Computed values

P63/mcm Hf5Ge3(10-10) on P4/nmm WO3(001) / r2SCAN+rVV10 with HSE06 band edges (remark: this method failed a lab check: a barrier's change between two metals on one substrate) / electron barrier -0.930 eV / hole barrier 2.59 eV
film of ScSi on InAlAs2(110) / r2SCAN with HSE06 band edges (remark: this method failed a lab check: a barrier's change between two contacts on one III–V crystal; this method failed a lab check: a barrier's change between two nitrides or other such compounds on Si or Ge) / electron barrier 0.27 eV / hole barrier 1.09 eV
film of IrSn2 on α-Ga2O3(0001) / r2SCAN with HSE06 band edges (remark: this method failed its lab check) / electron barrier 0.92 eV / hole barrier 3.70 eV
1L ZrS2 on an In(001) electrode / r2SCAN+rVV10 with HSE06 band edges (remark: this method failed a lab check: a barrier's change between two contacts, against spectra) / electron barrier 0.315 eV / hole barrier 1.67 eV